DFT results

crystal & space group & method & result \\
\hline
KSbClF3 & Pbca & r²SCAN & hole mass along the a-axis 8.0 mₑ; m*$_h$,b 8.9 mₑ \\
Ba3AlF9 & Pnma & r²SCAN & m*$_h$,b 1.2 mₑ \\